DFT results

Hg₈Zn₃FeTe₁₂ [P1] | HSE06 | theoretical band-gap energy 0.82 eV
CaPd2Pt2Ag [Imm2] | vdW-DF-cx+U | theoretical band-gap energy 0.00 eV
Rb₂LiBiF₆ [Fm-3m] | HSE06 | theoretical band-gap energy 6.41 eV
CaSnBr₄ [C2/m] | HSEsol | theoretical band-gap energy 3.17 eV
TiTcO₄ [P2₁/c] | r2SCAN+U | theoretical band-gap energy 1.22 eV
CaZnVF₆ [P-31c] | HSE06 | theoretical band-gap energy 3.08 eV
CsLiUS₃ [Cmcm] | HSE06 | theoretical band-gap energy 2.71 eV
ErMoO₄Br [P-1] | r²SCAN (remark: 4f levels left out) | theoretical band-gap energy 2.26 eV
CoNiIr₂ [C2/m] | r²SCAN | theoretical band-gap energy 0.00 eV
BaBe₂H₆ [C2/c] | HSE06 | theoretical band-gap energy 3.58 eV
Rh₄Pd₂Be₅ [Cmmm] | r²SCAN | theoretical band-gap energy 0.00 eV
CrPt₂ [Cmcm] | PBEsol+DMFT | theoretical band-gap energy 0.00 eV
MoNiCu₅ [Cm], on the lattice of CoNiCu5 | HSE06 | theoretical band-gap energy 0.00 eV
Ti₂ZrSiGe₅ [C2] | r2SCAN+SOC | theoretical band-gap energy 0.00 eV
CaLaAg [P-62m] | r²SCAN | theoretical band-gap energy 0.00 eV
Ca₂BCN [Cmcm] | HSE06 | theoretical band-gap energy 2.42 eV